Simulation summary

GaAs(111)B [F$\bar{4}$3m]/PbBr$_2$(001) [Pnma] junction; r2SCAN+rVV10 with HSE06 band edges; valence band offset (GaAs relative to PbBr$_2$) 2.07 eV